Computed values

With AM05, we obtain for CoCu2In4 (R-3m) (remark: another spin order may be lower) a net magnetic moment of 0.75 μB per formula unit.
With optPBE-vdW, we obtain for CePtIn2 (Cmcm) (remark: other calculations of this phase find no net moment) a net magnetic moment of 0.64 μB per formula unit.